Computed values

orthorhombic CaV2O5 (space group Pmmn, no. 59)
functional: r²SCAN+U
magnetization M: 0.00 μB/atom

orthorhombic Ir5Al3 (space group Cmmm, no. 65), at the lattice parameters of Pt5Al3
functional: GGA-PBEsol
calculated E_gap: 0.00 eV

triclinic C32H32N2 (space group P-1, no. 2)
functional: r²SCAN+rVV10
bulk modulus K: 14 GPa

orthorhombic Co2AlB2 (space group Cmmm, no. 65)
functional: r²SCAN
unscreened plasma energy of the conduction electrons: 3.69 eV
αs (opaque sample): 50 %
visible light transmittance of a 10 nm film: 39 %
absorptive part ε2 of the interband dielectric function averaged from 800 to 2500 nm: 26

triclinic C13H16N2O4 (space group P-1, no. 2)
functional: r²SCAN+rVV10
closest H–N contact distance: 1.03 angstrom
closest C–H contact distance: 1.08 angstrom
closest C–O contact distance: 1.22 angstrom
minimum N–N interatomic distance: 1.29 angstrom
closest C–N contact distance: 1.32 angstrom

trigonal Ag2InAlO4 (space group P-3m1, no. 164), valence-band holes
functional: r²SCAN + SOC
remark: The undoped crystal's own electrons and holes change the coefficient by 10 μV/K or more up to 10¹⁸ per cm³ at 900 K, and the second set's often at heavier doping and lower temperature too. Those values hang on the gap, and on giving electrons and holes the same relaxation time. r2SCAN usually makes a gap too narrow. HSE06 gives these bands a gap of 2.03 eV
(PF/τ)_max (300 K): 48 ×10¹⁰ W/(m K² s)
(PF/τ)_max (600 K): 76 ×10¹⁰ W/(m K² s)
(PF/τ)_max (900 K): 96 ×10¹⁰ W/(m K² s)

trigonal InSnBSe5 (space group P3, no. 143)
functional: r²SCAN+rVV10
formation energy: -0.40 eV per atom

BaMg2As2 (space group Fddd)
functional: HSE
calculated direct gap Eg^dir: 1.44 eV
calculated band gap in the presence of spin-orbit coupling: 1.39 eV

alpha-Mg2V2O7 (space group P21/c), N on O's site, site 4e at 0.17 0.13 0.96
functional: r²SCAN with HSE06 band edges
remark: further charges may be stable
photoluminescence linewidth at 300 K for recombination of a conduction-band electron with the defect in charge state 0: 0.64 eV

tetragonal Y2ZnGa9 (space group P4/mmm, no. 123)
functional: r²SCAN
plasma energy ħω_p: 5.25 eV
rms Fermi velocity ⟨v_F²⟩^(1/2): 8.41 ×10⁵ m/s
figure of merit ρ0λ: 16.3 ×10⁻¹⁶ Ω m²
minimum plasma frequency: 4.33 eV
ħω_p (max): 5.65 eV
ρλ product along the best axis: 14.7 ×10⁻¹⁶ Ω m²

HfO2 (space group Pca21), Se on O's site, site 4a at 0.13 0.43 0.36, in the growth that favours it most
functional: r²SCAN with HSE06 band edges
remark: further charges may be stable
defect formation energy ΔHD,q (q = +4, EF = EV): -3.13 eV
defect formation energy ΔHD,q (q = +3, EF = EV): -1.38 eV
defect formation energy ΔHD,q (q = 0, EF = EV): 3.45 eV

PrTi2Al20 (space group Fd-3m), (111) surface, ending in 3 Al over TiAl3 and, on the other side, ending in Pr over 3 Al
functional: r²SCAN
mean surface energy γ: 1.13 J m-2
isotropic part of the mean tensile surface stress: 2.1 N/m